Simulation summary

scottyite (BaCu2Si2O7) by r²SCAN => unit-cell volume 625.0 Å³, number of formula units Z 4
Hg2SiO4 in Fddd, no. 70 by r²SCAN => unit-cell volume (56 atoms) 799.7 Å³